DFT results

Q: What does the study of adsorption in BEEF-vdW (on RPBE's structures) give for tetragonal yttrium germanide Y3Ge2 (310) [#127]?
A: The Bayesian error estimate σ for the adsorption energy of oxygen (BEEF-vdW) is 0.51 eV.